Computed values

Compound, Space group, Functional, Result
Ag2CdIn2, C2/m, DFT-r2SCAN, formation energy relative to the convex hull 15 meV atom⁻¹; E_coh 2.37 eV/atom; Fermi-level density of states 0.23 per eV per atom; Sommerfeld constant without mass enhancement 2.70 mJ/(mol K²); crystal density 8.44 g/cm3
Na2TlHgCl6, R3, r2SCAN+rVV10, formation energy relative to the convex hull 75 meV atom⁻¹; E_coh 2.68 eV/atom; Fermi-level density of states 0.31 per eV per atom; Sommerfeld constant without mass enhancement 7.3 mJ/(mol K²); crystal density 4.24 g/cm3; formation enthalpy with spin-orbit coupling -1.338 eV/atom
Sc4RhAl, F-43m, DFT-r2SCAN, formation energy relative to the convex hull 0.0 meV atom⁻¹; E_coh 4.76 eV/atom; Fermi-level density of states 0.76 per eV per atom; Sommerfeld constant without mass enhancement 10.74 mJ/(mol K²); crystal density 4.12 g/cm3
ScRu3Al2, Cmmm, DFT-r2SCAN, formation energy relative to the convex hull 9 meV atom⁻¹; E_coh 5.67 eV/atom; Fermi-level density of states 0.83 per eV per atom; Sommerfeld constant without mass enhancement 11.70 mJ/(mol K²); crystal density 7.78 g/cm3